Computed values

Formula  Symmetry  Theory  Mean atomic volume [Å³/atom]
hexagonal Ir₁₁Er₃B₄  P6/mmm  DFT-PBE  14.8